Simulation summary

Crystal; Space group; System; Theory; Remark; Result
CePa3Se8; R-3m; -; r2SCAN+rVV10; -; total magnetic moment per atom 0.25 μB per atom
DyPaO4; I41/amd; temperature: 300; r2SCAN; -; "κL along the highest-κ direction at 300 K (r2SCAN, BTE) 10.07 W/mK; mean κ_lat at 300 K with no phonon–isotope scattering (r2SCAN phonon BTE) 9.94 W/mK; r2SCAN four-phonon scattering fraction for heat-carrying modes at 300 K 3.6 %; phonon mean free path at which the normalized cumulative κL reaches 0.5 (BTE with r2SCAN, T = 300 K) 19.7 nm; a-axis lattice thermal conductivity at 300 K (r2SCAN, phonon BTE) 9.86 W/mK; phonon thermal conductivity along b at 300 K from r²SCAN Boltzmann transport calculations 9.86 W/mK"
Ca3Ni6GaB2; R-3m; -; r2SCAN; metallic, and in good metals electrons carry most of the heat; "Pugh's ductility index (B/G) 2.06; compressional wave velocity 5.60 km s⁻¹; shear sound velocity 3.04 km s⁻¹; average sound velocity 3.39 km s⁻¹; T_Debye 423 K; minimum lattice contribution to the thermal conductivity 1.1 W/mK"
Ba6Bi3P; P21/c; -; r2SCAN+rVV10; -; stiffness coefficient c46 -0.7 GPa
Ti2Se3S; P-3m1; -; r2SCAN+rVV10; -; ΔHf -1.35 eV per atom
ScAgAl2; P4/mmm; -; r2SCAN; -; "Vzz at the Al nucleus 1.88 ×10²¹ V/m²; aluminum electric field gradient (EFG) asymmetry parameter 0.43; absolute value of the nuclear quadrupole coupling constant of aluminum 6.66 MHz; highest Al NQR frequency 1.93 MHz"
Tl3I2Br; Immm; -; r2SCAN+rVV10; -; "E_hull 30 meV/atom; cohesive energy of the solid 2.68 eV per atom; density ρ 6.56 g/cm^3; ΔEf with SOC -0.687 eV per atom"
Zn2RhF8; C2/m; -; r2SCAN; -; K0 77 GPa
Fe7Al2; P-3m1; +2.4% biaxial strain in the (0001) plane; EAM (force field); -; lowest zone-center optical phonon frequency (negative if imaginary) 113.0 cm^-1
ammonium dithiocarbamate (NH4CH2NS2); Pca21; -; r2SCAN+rVV10; -; "mean atoms-in-molecules (AIM) charge on C 0.20 e; mean atoms-in-molecules (AIM) charge on H 0.47 e; mean atoms-in-molecules (AIM) charge on N -1.23 e; mean atoms-in-molecules (AIM) charge on S -0.27 e"
silicon monotelluride (SiTe); Cm; valence-band holes; HSE06 + spin-orbit coupling; -; "peak thermoelectric power factor per relaxation time at 300 K 13 ×10¹⁰ W/(m K² s); peak thermoelectric power factor per relaxation time at 600 K 28 ×10¹⁰ W/(m K² s); peak thermoelectric power factor per relaxation time at 900 K 45 ×10¹⁰ W/(m K² s)"
ZnNbVO6; Cm; +1% uniaxial strain along [100]; HSE06; -; cell volume per atom 11.8 Å3/atom
CaMg2Ag2Sn2; R-3m; -; r2SCAN; -; K0 50 GPa
Mg7Ga; Fm-3m; -; r2SCAN; -; K0 42 GPa
TaWCr2; Fm-3m; -; r2SCAN; -; DOS at the Fermi level 0.57 per eV per atom
YCu8Al4; I4/mmm; -; r2SCAN; -; "mean atoms-in-molecules (AIM) charge on Y 1.71 e; mean atoms-in-molecules (AIM) charge on Cu -0.82 e; mean atoms-in-molecules (AIM) charge on Al 1.21 e"
magnesium chloride diammoniate (Mg(NH3)2Cl2); Imma; -; r2SCAN+rVV10; -; conduction-band effective mass 0.42 m₀
C18H18O2; P-1; -; r2SCAN+rVV10; -; "electron effective mass for density of states calculations 11 m₀; effective density of states for electrons at T = 300 K 9.5e+20 cm⁻³; gap to the next-higher conduction band 0.15 eV; hole effective mass mp* 6.6 m₀; density of states effective mass of holes 7.9 m₀; valence-band effective DOS at 300 K 5.5e+20 cm⁻³"
V2OCl4; P2; -; r2SCAN+U+rVV10; -; total magnetic moment per atom 0.00 μB per atom
PbSn3Te4; Cmmm; valence-band holes; HSE06 + spin-orbit coupling; -; "S (900 K, doping 1e+18 cm⁻³) 69 uV/K; S (900 K, doping 1e+19 cm⁻³) 131 uV/K; S (900 K, doping 1e+20 cm⁻³) 210 uV/K; S (900 K, doping 1e+21 cm⁻³) 92 uV/K"
Ti5Pt6Al; Cmmm; -; r2SCAN; -; "product of resistivity and electron mean free path along the least favourable axis 16.6 ×10⁻¹⁶ Ω m²; current spin polarization 2 %"
Au3Cd5; I4/mcm; -; r2SCAN; -; "stiffness coefficient c11 147 GPa; stiffness coefficient c12 67.4 GPa; stiffness coefficient c13 54.9 GPa; stiffness coefficient c33 142 GPa; stiffness coefficient c44 12.5 GPa; stiffness coefficient c66 38.9 GPa"
BaPtSn3; I4mm; -; PBEsol + spin-orbit coupling; -; "TCR at 300 K 0.35 % per K; volume resistivity at 77 K 4.7 μΩ-cm; 8 nm wire resistivity at 300 K along the best of three axes 48 μΩ-cm; current-weighted MFP at 300 K 11 nm; Drude relaxation time at 300 K 14 fs; electronic thermal conductivity from the Wiedemann–Franz law at 300 K 32 W/mK"
YAuAl3; I4mm; -; PBEsol + spin-orbit coupling; -; highest phonon energy ħω_max 49 meV
Hf2Pd2AlBi; I-42d; -; r2SCAN; -; cell volume per atom 20.9 Å3/atom
Sr6Bi2SbN; P21/c; Mössbauer hyperfine parameters of 121Sb; r2SCAN+rVV10; -; "Sb isomer shift relative to InSb 1.28 mm/s; Sb quadrupole coupling constant -2.72 mm/s; Vzz at the Sb nucleus 6.20 ×10²¹ V/m²; antimony electric field gradient (EFG) asymmetry parameter 0.85"
Ga5ScN6; Pmm2; -; LAK; -; mh* (harmonic average over directions) 0.558 m₀
CaYCuSi3; Fmmm; -; r2SCAN; -; "unscreened plasma energy of the conduction electrons 3.48 eV; lowest principal unscreened plasma frequency 2.61 eV; lowest plasmon energy 14.94 eV; solar energy absorption of an opaque layer 53 %; daylight transmission at 10 nm thickness 27 %; width of the hyperbolic region 0.00 eV"
Rb2Pb2Te3; C2/c; -; r2SCAN+rVV10; -; K0 22 GPa
FeZr2F11; Ibam; -; r2SCAN+U; -; cell volume per atom 13.6 Å3/atom
yttrium orthoaluminate perovskite; -; -; HSE06; -; computed minimum direct band gap 7.36 eV
amorphous Ti0.3333O0.6667; -; Os_Ti center, mean over sites; HSE06; "this method missed its lab check; a learned potential made the glass"; "vertical charge transition level above the VBM, charge +2 to +1 2.94 eV; E_CBM − ε_vert(+2→+1) 1.30 eV; vertical charge transition level above the VBM, charge +1 to +2 0.79 eV; E_CBM − ε_vert(+1→+2) 3.45 eV; vertical charge transition level above the VBM, charge +1 to 0 3.45 eV; E_CBM − ε_vert(+1→0) 0.80 eV"